Calculated properties

MgNbPd6 (P4/mmm) by GGA-PBEsol -> conventional cell volume (Z = 1) 119.3 Å³
NbCu2CoAl2 (Pmma) by HSE -> conventional cell volume 157.1 Å³, number of atoms in the cell 12
beta-molybdenum monoboride by GGA-PBEsol -> conventional cell volume (8 atoms) 81.31 Å³
TiWMoAl (F-43m) by AM05 -> conventional cell volume (Z = 4) 243.9 Å³
Sr3CaO4 (Pm-3m) by SG4 -> conventional cell volume (8 atoms) 129.8 Å³, volume per atom 16.23 Å³
InGa7Sb8 (F-43m) by PET-OMat-S (machine-learned potential) -> conventional cell volume (64 atoms) 1974 Å³
CuMgAlSe3 (Cm) by HSE -> conventional cell volume (12 atoms) 280.9 Å³
Ca2ScNbO6 (Pmm2) by MACE-MPA-0 (machine-learned potential) -> conventional cell volume (Z = 1) 139.2 Å³
WAu (Pm-3m) by DFT-LDA -> conventional cell volume (2 atoms) 32.19 Å³, volume per atom 16.09 Å³
AgBiO2 (P4mm) by PBE+D3(BJ) -> conventional cell volume 60.62 Å³, number of formula units Z 1, volume per atom 15.16 Å³
Sc20O19 (I4/m) by r²SCAN -> conventional cell volume 881.4 Å³, number of formula units Z 2
Cu2SiSeTe2 (Cmc2_1) by GGA-PBEsol -> conventional cell volume (24 atoms) 567.4 Å³
Sr2Au3Sn (Pmm2) by r2SCAN+rVV10 -> conventional cell volume (6 atoms) 154.1 Å³
RaCu2ThS4 (P2_1) by r²SCAN -> conventional cell volume (16 atoms) 374.1 Å³
Fe7Sn (I4/mmm) by r²SCAN -> conventional cell volume 203.7 Å³, number of atoms in the cell 16
SrGeO3 (strontium germanate) (R-3) by HSE -> conventional cell volume (hexagonal axes) 381.6 Å³, number of atoms in the cell 30, volume per atom 12.72 Å³
Cd2Si2AsSb3 (C2) by GGA-PBEsol -> conventional cell volume 449.9 Å³, number of atoms in the cell 16
CsTa(BO3)2 (I4_1/amd) by r²SCAN -> conventional cell volume 623.2 Å³, number of atoms in the cell 40
In3GaP4 (P-43m) by SCAN -> conventional cell volume (8 atoms) 193.8 Å³
CoVO4 (Cmmm) by GGA-PBEsol -> conventional cell volume 107.8 Å³, number of formula units Z 2
RaAg2Cl6 (Immm) by r²SCAN -> conventional cell volume (18 atoms) 497.5 Å³
B4N3P (Cm) by GGA-PBEsol -> conventional cell volume (16 atoms) 116.3 Å³
TaGa2 (Cmmm) by r²SCAN -> conventional cell volume (12 atoms) 191.4 Å³
PbF3 (I4/mmm) by GGA-PBEsol -> conventional cell volume (16 atoms) 358.6 Å³
CaP3O8F (P2_1) by r²SCAN -> conventional cell volume 351.0 Å³, number of formula units Z 2
RuCoSi4 (R-3m) by revPBE -> conventional cell volume (hexagonal axes, Z = 3) 256.2 Å³
Y2GaTe (R-3m) by GGA-PBEsol -> conventional cell volume (hexagonal axes) 316.9 Å³, number of formula units Z 3, volume per atom 26.40 Å³
In4Al2PAs5 (P3m1) by GAM -> conventional cell volume 332.6 Å³, number of formula units Z 1
SrMg2InZn (I4mm) by r²SCAN -> conventional cell volume 260.2 Å³, number of atoms in the cell 10
Cd4TeSe3 (P-43m) by PET-OMat-S+D3(BJ) (machine-learned potential) -> conventional cell volume 241.2 Å³, number of formula units Z 1, volume per atom 30.15 Å³
Bi4Se3 (C2/m) by HSE -> conventional cell volume 456.4 Å³, number of atoms in the cell 14
PbMnS3 (P63mc) by GGA-PBE -> conventional cell volume (Z = 2) 214.1 Å³, volume per atom 21.41 Å³